* fluorite-type platinum dialuminide, uniaxial strain ε = -1.2% along [111]: rVV10+SOC minimum optical phonon frequency ω_min at the Γ point (imaginary modes negative) 226.3 cm-1
* Zn4SSe3 (Cm), -1.5% biaxial strain in the (001) plane: PBEsol minimum optical phonon frequency ω_min at the Γ point (imaginary modes negative) 52.22 cm-1, mean clamped-ion dielectric constant 7.074, direction-averaged n(0) 2.660
* Ga₄BSb₅ (No. 160): SevenNet-0 (machine-learned potential) minimum optical phonon frequency ω_min at the Γ point (imaginary modes negative) 26.84 cm-1
* YPd₂Zn₃ (No. 191): HSE06 minimum optical phonon frequency ω_min at the Γ point (imaginary modes negative) 73.12 cm-1
* CaMg₂P₂O₈ (No. 147): r2SCAN+D4 minimum optical phonon frequency ω_min at the Γ point (imaginary modes negative) 84.40 cm-1, mean clamped-ion dielectric constant 2.409, direction-averaged n(0) 1.552, linear birefringence (e-ray index minus o-ray index) 0.001
* CuAg₃ (No. 187): LDA minimum optical phonon frequency ω_min at the Γ point (imaginary modes negative) 59.86 cm-1
* Ti3MoIr2 (Cmmm): PBEsol minimum optical phonon frequency ω_min at the Γ point (imaginary modes negative) 112.2 cm-1
* AcCuSeO₆ (No. 149), using the AcCuTeO₆ cell parameters: PBEsol minimum optical phonon frequency ω_min at the Γ point (imaginary modes negative) 89.65 cm-1